Interstitial Ru in 2H-WSe2 (P63/mmc) was studied in HSE06 hybrid DFT, where its 300 K emission peak width (FWHM) for capture of a CBM electron by the +1 charge state equals 0.19 eV.

Within r2SCAN with HSE06 band edges, N on O's site in ZnO (F-43m) (remark: further charges may be stable) is found to have an emission bandwidth at room temperature for hole capture by a center of charge -1 of 0.37 eV.

Substitutional molybdenum on the titanium site in tetragonal perovskite TiBaO₃ was studied in r2SCAN with HSE06 band edges (remark: further charges may be stable; By its imaginary polar vibration the perfect crystal would distort at 0 K, and these numbers are for the undistorted form), where its emission bandwidth at room temperature for hole capture by a center of charge +1 equals 0.64 eV.

Zr on La's site in La2MgZnTe5 (Cmc21) (site 4a at 0 0.13 0.38) was studied in r2SCAN+rVV10 with HSE06 band edges, where its emission bandwidth at room temperature for hole capture by a center of charge 0 equals 0.25 eV.

Within HSE06 hybrid DFT, a silicon antisite on the zirconium site in zircon (ZrSiO₄) is found to have an emission bandwidth at room temperature for hole capture by a center of charge -1 of 0.90 eV.

F on O's site in HfTiO4 (P2/c) (site 4g at 0.24 0.08 0.59) was studied in r2SCAN with HSE06 band edges (remark: further charges may be stable), where its emission bandwidth at room temperature for hole capture by a center of charge 0 equals 0.62 eV.

Substitutional tellurium on the bromine site in Nb₃SBr₇ (P3m1) (site 3d at 0.83 0.17 0.73) was studied in r2SCAN+rVV10 with HSE06 band edges, where its emission bandwidth at room temperature for hole capture by a center of charge -1 equals 0.25 eV.

Within r2SCAN with HSE06 band edges, substitutional nitrogen on the oxygen site in Ca₅Ge₃O₁₁ (P1̄) (site 2i at 0.37 0.34 0.42) is found to have a 300 K emission peak width (FWHM) for capture of a CBM electron by the 0 charge state of 0.73 eV.

Substitutional chlorine on the oxygen site in tetragonal LaOF (P4/nmm) was studied in r2SCAN with HSE06 band edges, where its emission bandwidth at room temperature for hole capture by a center of charge 0 equals 0.59 eV.

A molybdenum vacancy defect in Mo₃WSe₈ (P6̄m2) (site 2h at 1/3 2/3 0.25) was studied in r2SCAN+rVV10 with HSE06 band edges (remark: further charges may be stable), where its 300 K emission peak width (FWHM) for capture of a CBM electron by the 0 charge state equals 0.21 eV.

Within r2SCAN+rVV10 with HSE06 band edges, a magnesium vacancy defect in CdMg₂Se₃ (Cc) (site 4a at 0 0.08 0) is found to have a 300 K emission peak width (FWHM) for capture of a CBM electron by the -1 charge state of 0.42 eV.

Within r2SCAN with HSE06 band edges, substitutional nitrogen on the oxygen site in inverse spinel SnZn₂O₄ (P4₁22) (site 8d at 0.26 0.48 0.99) is found to have an emission bandwidth at room temperature for hole capture by a center of charge -1 of 0.48 eV.

A selenium vacancy defect in CdI2-type SnSe₂ was studied in r2SCAN+rVV10 with HSE06 band edges (remark: further charges may be stable), where its emission bandwidth at room temperature for hole capture by a center of charge +1 equals 0.29 eV.

Substitutional nickel on the zinc site in ZnHgS₂ (P4̄m2) was studied in r2SCAN with HSE06 band edges (remark: further charges may be stable), where its 300 K emission peak width (FWHM) for capture of a CBM electron by the +1 charge state equals 0.40 eV.

Within r2SCAN with HSE06 band edges, a nitrogen vacancy defect in sinoite (Si₂ON₂) (remark: further charges may be stable) is found to have a 300 K emission peak width (FWHM) for capture of a CBM electron by the +1 charge state of 0.81 eV.

Within r2SCAN with HSE06 band edges, substitutional zirconium on the lanthanum site in AlScLa₂O₆ (P2₁/c) is found to have an emission bandwidth at room temperature for hole capture by a center of charge 0 of 0.64 eV.

Within r2SCAN with HSE06 band edges, substitutional aluminum on the silicon site in Ca₆K₂Si₄O₁₅ (P2/c) (site 4g at 0.22 0.21 0.24) is found to have a 300 K emission peak width (FWHM) for capture of a CBM electron by the 0 charge state of 0.63 eV.

Within r2SCAN with HSE06 band edges, a selenium vacancy defect in Al₂ZnSe₄ (I4̄) is found to have a 300 K emission peak width (FWHM) for capture of a CBM electron by the +2 charge state of 0.54 eV.

Within r2SCAN with HSE06 band edges, tantalum in an interstitial position in zincblende GeSi is found to have an emission bandwidth at room temperature for hole capture by a center of charge 0 of 0.20 eV.

Within r2SCAN+rVV10 with HSE06 band edges, As vacancy in Sr4As2O (I4/mmm) (remark: further charges may be stable) is found to have a 300 K emission peak width (FWHM) for capture of a CBM electron by the +2 charge state of 0.37 eV.

Substitutional nitrogen on the oxygen site in NbInO₄ (C2/m) (site 4i at 0.25 0 0.65) was studied in r2SCAN with HSE06 band edges, where its 300 K emission peak width (FWHM) for capture of a CBM electron by the 0 charge state equals 0.65 eV.

A magnesium vacancy defect in MgTi₂O₁₀P₂ (P2₁/c) was studied in r2SCAN with HSE06 band edges, where its 300 K emission peak width (FWHM) for capture of a CBM electron by the -1 charge state equals 0.82 eV.

Within r2SCAN with HSE06 band edges, substitutional nitrogen on the oxygen site in scheelite-type MoSrO₄ (I4₁/a) (remark: further charges may be stable) is found to have a 300 K emission peak width (FWHM) for capture of a CBM electron by the 0 charge state of 0.65 eV.

Within r2SCAN with HSE06 band edges, Si on Sb's site in BaSb2O6 (P-31m) (remark: further charges may be stable) is found to have a 300 K emission peak width (FWHM) for capture of a CBM electron by the 0 charge state of 0.86 eV.

Within r2SCAN with HSE06 band edges, V on Ta's site in Ta9VO25 (I-4) (site 8g at 0.12 0.68 1.0) is found to have an emission bandwidth at room temperature for hole capture by a center of charge -1 of 0.67 eV.

Zn vacancy in MgZnTe2 (P-4m2) was studied in r2SCAN+rVV10 with HSE06 band edges (remark: further charges may be stable), where its 300 K emission peak width (FWHM) for capture of a CBM electron by the -1 charge state equals 0.34 eV.

Within HSE06 hybrid DFT, Fe on Ta's site in B-Ta2O5 (C2/c) (remark: further charges may be stable) is found to have an emission bandwidth at room temperature for hole capture by a center of charge -3 of 0.68 eV.

Interstitial Te in Cd3ZnTe4 (P-43m) was studied in HSE06 hybrid DFT, where its 300 K emission peak width (FWHM) for capture of a CBM electron by the +1 charge state equals 0.23 eV.

Within r2SCAN with HSE06 band edges, a barium vacancy defect in BaGeSi₃O₉ (P6̄c2) (remark: further charges may be stable) is found to have a 300 K emission peak width (FWHM) for capture of a CBM electron by the -1 charge state of 0.84 eV.

Within r2SCAN with HSE06 band edges, substitutional aluminum on the tin site in NASICON-type RbSn₂P₃O₁₂ (site 6c at 0 0 0.15) (remark: further charges may be stable) is found to have a 300 K emission peak width (FWHM) for capture of a CBM electron by the 0 charge state of 0.89 eV.

Ti on Te's site in CaTiTeO6 (P312) was studied in r2SCAN with HSE06 band edges (remark: further charges may be stable), where its 300 K emission peak width (FWHM) for capture of a CBM electron by the -1 charge state equals 0.68 eV.

Within r2SCAN with HSE06 band edges, substitutional niobium on the titanium site in rutile TiO₂ (P4₂/mnm) (remark: further charges may be stable) is found to have an emission bandwidth at room temperature for hole capture by a center of charge 0 of 0.59 eV.